Computed values

compound & space group & method & result \\
\hline
Sb$_2$Te$_3$ & R$\bar{3}$m & PBE+D3 & cell volume V (hexagonal axes) 497.9 Å³; number of formula units Z 3 \\
Mg3Hg3S4Se2 & P3m1 & PET-OMAD-S (machine-learned potential) & unit cell volume (Z = 1) 300.6 Å³ \\